| Compound | Space group | System | Theory | Result |
|---|---|---|---|---|
| VRhGa₂ | Imma, no. 74 | - | r²SCAN | density 8.69 g/cm³; energy above competing phases 10 meV/atom; cohesive energy 4.46 eV/atom; states at Fermi level 0.27 per eV per atom |
| cubic BaF2 | Fm-3m | O on F's site | DD-RSH-CAM | transition level above valence band (+2/+1) 2.82 eV; transition level below conduction band (+2/+1) 9.64 eV; transition level above valence band (+1/0) 4.79 eV; transition level below conduction band (+1/0) 7.68 eV; transition level above valence band (0/-1) 7.82 eV; transition level below conduction band (0/-1) 4.64 eV |
| CoTcO4Cl | P-1 | - | r²SCAN+U+rVV10 | effective density of valence states at 300 K 3.3e+20 per cm³; distance to the next valence band of its spin 0.47 eV; distance to the valence top of the other spin 0.24 eV |
| (VO)₂(SeO₃)₂·5H₂O | C2/c, no. 15 | - | r²SCAN+U+rVV10 | hole mass (along b) 2.7 m_e |
| Y₂TiInN | P4/mmm, no. 123 | - | r²SCAN+SOC | density of states within about 0.2 eV of the Fermi level 0.362 states/eV per atom; largest spin moment on one atom 1.160 μB; largest orbital moment on one atom, in size 0.022 μB |
| LuCoO3 perovskite | Pnma | (121) surface, no spin | r²SCAN | surface ionization energy 5.68 eV |
| YScSi2O7 | C2 | - | r²SCAN | elastic constant (C46) 25.8 GPa |
| V₃Mn | R3̄m, no. 166 | - | r²SCAN | colour CIELAB (L*) 82; colour CIELAB (a*) 1; colour CIELAB (b*) 2; colour CIELAB (C*) 2 |